1. AlTiZn (#187): r²SCAN mean Ti Bader volume 12.0 Å³, mean Zn Bader volume 20.5 Å³, mean Al Bader volume 13.4 Å³
2. Ni3PtSi4 (#6): r²SCAN mean Ni Bader volume 12.0 Å³, mean Pt Bader volume 19.9 Å³, mean Si Bader volume 11.5 Å³
3. I3La4Pt2 (#164): r2SCAN+rVV10 mean La Bader volume 23.9 Å³, mean Pt Bader volume 35.4 Å³, mean I Bader volume 46.5 Å³
4. GeS2V (#194): r²SCAN mean Ge Bader volume 21.8 Å³, mean V Bader volume 8.9 Å³, mean S Bader volume 19.7 Å³